Simulation summary

| Compound | Space group | Functional | Remark | Result |
|---|---|---|---|---|
| tetragonal Cu<sub>4</sub>Ni<sub>5</sub> | I4/mmm | GGA-PBEsol | - | volume of the unit cell 193.2 Å³; number of formula units Z 2; volume per atom 10.73 Å³ |
| triclinic Ti<sub>3</sub>La<sub>2</sub>O<sub>9</sub> | P-1 | r2SCAN meta-GGA | - | volume of the unit cell 370.4 Å³; number of atoms in the cell 28; volume per atom 13.23 Å³ |
| tetragonal MoOS | P4/nmm | DFT-LDA | doubtful: it relaxed to a cell whose proportions differ from the given one's by over 8% | volume of the unit cell (6 atoms) 78.96 Å³ |
| HfNbCSn | P63mc | DFT-LDA | - | volume of the unit cell 126.5 Å³; number of formula units Z 2; volume per atom 15.81 Å³ |
| tetragonal Zn<sub>5</sub>CoZr | P4/mmm | GGA-PBEsol | - | volume of the unit cell 107.2 Å³; number of atoms in the cell 7; volume per atom 15.31 Å³ |
| orthorhombic IrNi<sub>2</sub>Nb | Pmmn | r2SCAN meta-GGA | - | volume of the unit cell 104.6 Å³; number of formula units Z 2 |
| rhombohedral AlHgAsSe | R3m | r2SCAN meta-GGA | - | volume of the unit cell (hexagonal axes, Z = 3) 308.2 Å³; volume per atom 25.68 Å³ |
| tetragonal ZnLiCsF<sub>4</sub> | P4/mmm | r2SCAN meta-GGA | - | volume of the unit cell (7 atoms) 113.0 Å³ |
| hexagonal Cu<sub>7</sub>Rh | P-6m2 | r2SCAN meta-GGA | - | volume of the unit cell (8 atoms) 104.3 Å³; volume per atom 13.04 Å³ |
| monoclinic Cd<sub>3</sub>SnSe<sub>4</sub> | P2/c | GGA-PBEsol | - | volume of the unit cell 372.3 Å³; number of atoms in the cell 16; volume per atom 23.27 Å³ |
| HfPd5 | Cmmm | GGA-PBEsol | - | volume of the unit cell 182.7 Å³; number of atoms in the cell 12 |
| tetragonal Ru<sub>3</sub>TaSi<sub>2</sub> | P4/mmm | r2SCAN meta-GGA | - | volume of the unit cell 80.52 Å³; number of atoms in the cell 6 |
| trigonal PbSrTe<sub>2</sub> | P-31m | HSE06 hybrid DFT | - | volume of the unit cell (12 atoms) 439.8 Å³; volume per atom 36.65 Å³ |
| CsBe2BO3F2 | R32 | GGA-PBE | - | volume of the unit cell (hexagonal axes) 382.6 Å³; number of formula units Z 3; volume per atom 14.17 Å³ |
| rhombohedral Sc<sub>2</sub>Si<sub>3</sub>Ge | R-3m | r2SCAN meta-GGA | - | volume of the unit cell (hexagonal axes) 297.5 Å³; number of atoms in the cell 18 |
| BaEuSn | Pnma | r2SCAN meta-GGA | - | volume of the unit cell (Z = 4) 478.0 Å³; volume per atom 39.83 Å³ |
| orthorhombic IrMo<sub>2</sub>ReTa<sub>4</sub> | Pmmm | HSE06 hybrid DFT | - | volume of the unit cell (8 atoms) 130.1 Å³ |
| cubic CuRh<sub>2</sub>Ge | Fm-3m | GGA-PBEsol | - | volume of the unit cell 208.4 Å³; number of atoms in the cell 16; volume per atom 13.03 Å³ |
| triclinic Cr<sub>8</sub>CoMg<sub>3</sub>F<sub>48</sub> | P-1 | r²SCAN+rVV10 | - | volume of the unit cell 703.2 Å³; number of atoms in the cell 60 |
| orthorhombic Sn<sub>2</sub>GaPd<sub>3</sub> | Cmcm | r2SCAN meta-GGA | - | volume of the unit cell (24 atoms) 451.0 Å³ |
| orthorhombic PdHf<sub>6</sub>C<sub>4</sub> | Cmcm | r2SCAN meta-GGA | - | volume of the unit cell 640.2 Å³; number of formula units Z 4; volume per atom 14.55 Å³ |
| rhombohedral scandium oxide (Sc<sub>2</sub>O<sub>3</sub>) | R-3c | rigid-ion Morse (force field) | - | volume of the unit cell (hexagonal axes) 352.3 Å³; number of formula units Z 6; volume per atom 11.74 Å³ |
| triclinic Mn<sub>2</sub>CuNaF<sub>8</sub> | P-1 | r²SCAN+U | - | volume of the unit cell (12 atoms) 149.0 Å³ |
| tetragonal CrCu<sub>2</sub>GeSe<sub>4</sub> | I-42m | PET-OMat-S (machine-learned potential) | - | volume of the unit cell 362.4 Å³; number of atoms in the cell 16 |